Simulation summary

| Formula | Symmetry | System | measured | Theory | Result |
|---|---|---|---|---|---|
| AgKC2 | P4/mmm | under biaxial strain of -0.75% in the (110) plane | - | DFT (LDA) | lowest optical phonon at the zone centre (negative if imaginary) 62.00 cm⁻¹ |
| ZnSc2SiO6 | R3 | - | - | DFT (PBEsol) | lowest optical phonon at the zone centre (negative if imaginary) 72.21 cm⁻¹; mean electronic relative permittivity 4.339; long-wavelength refractive index (mean over directions) 2.083; birefringence (extraordinary less ordinary index) -0.062 |
| ordered In0.8Al0.2P0.2Sb0.8 | R3m | - | - | PET-MAD-S 1.6 (machine-learned potential) | lowest optical phonon at the zone centre (negative if imaginary) 28.32 cm⁻¹ |
| Pb3ZrSr4O12 | P-1 | +1.6% equibiaxial strain in (010), other strain components zero | - | DFT (PBEsol) | lowest optical phonon at the zone centre (negative if imaginary) 63.93 cm⁻¹ |
| TaRb2FrO4 | I-42m | under biaxial strain of +2% in the (001) plane | - | DFT (r2SCAN) | lowest optical phonon at the zone centre (negative if imaginary) 22.55 cm⁻¹; mean electronic relative permittivity 2.688; long-wavelength refractive index (mean over directions) 1.639; birefringence (extraordinary less ordinary index) 0.007 |
| PoAsBr | P3m1 | - | - | rev-vdW-DF2 | lowest optical phonon at the zone centre (negative if imaginary) 67.21 cm⁻¹ |
| YSAt | P21/m | - | - | DFT (PBEsol) | lowest optical phonon at the zone centre (negative if imaginary) 37.91 cm⁻¹; mean electronic relative permittivity 5.228; long-wavelength refractive index (mean over directions) 2.287 |
| AlPt2Sc3 | Immm | under biaxial strain of -2% in the (001) plane | - | MACE-MPA-0 (machine-learned potential) | lowest optical phonon at the zone centre (negative if imaginary) 57.14 cm⁻¹ |
| CsIO3 | Pmn21 | - | - | PET-OMat-S (machine-learned potential) | lowest optical phonon at the zone centre (negative if imaginary) 25.16 cm⁻¹ |
| Mg2SiO4 (magnesium orthosilicate) | P-3m1 | - | Mg2SiO4 (forsterite, Pnma): size of the birefringence = 0.035 (at 589 nm); Mg2SiO4 (olivine): refractive index = 1.651 (at 589 nm, mean index) | DFT (r2SCAN) | lowest optical phonon at the zone centre (negative if imaginary) 154.3 cm⁻¹; mean electronic relative permittivity 2.710; long-wavelength refractive index (mean over directions) 1.646; birefringence (extraordinary less ordinary index) 0.025 |
| Sn4Ag | Ccce | - | - | DFT (r2SCAN) | lowest optical phonon at the zone centre (negative if imaginary) 24.82 cm⁻¹ |
| RhNb | P4/mmm | - | - | SevenNet-l3i5 (machine-learned potential) | lowest optical phonon at the zone centre (negative if imaginary) 90.74 cm⁻¹ |